Computed values

* NaScTi2O6 [R-3]: PBE0 unit cell volume (hexagonal axes, 30 atoms) 399.9 Å³